DFT results

Q: What does r2SCAN meta-GGA give for Sr2AuO2I (R-3m)?
A: The unit cell volume (hexagonal axes) is 449.5 Å³ and the number of formula units Z is 3.

Q: What does HSE06 hybrid DFT give for CaHgZn2Te4 (I-4)?
A: The unit cell volume is 544.8 Å³ and the number of atoms in the cell is 16.

Task: estimate the r2SCAN+rVV10 result for thallium tribromide (TlBr₃) (R3̄, No. 148).
Answer: unit-cell volume (hexagonal axes) 768.2 Å³, number of atoms in the cell 24 and volume per atom 32.01 Å³

Q: What does HISS+SOC give for SnPd₂Li (Fm3̄m, No. 225)?
A: The unit cell volume (Z = 4) is 247.3 Å³.

Task: estimate the r2SCAN+D3(BJ) result for WNb₂TaSe₈ (Pmm2, No. 25).
Answer: cell volume V 261.6 Å³ and number of atoms in the cell 12

Task: estimate the BEEF-vdW result for Sn₂PdTi₆ (P6̄2m, No. 189).
Answer: volume of the unit cell (9 atoms) 164.8 Å³

Task: estimate the DFT (PBEsol) result for Ga₄La₂Si₄ON (P4/mmm, No. 123).
Answer: volume of the conventional unit cell (Z = 1) 217.6 Å³

Task: estimate the vdW-DF3-opt2 result for Li6OTe2 (P-3m1).
Answer: volume of the conventional unit cell 146.2 Å³ and number of formula units Z 1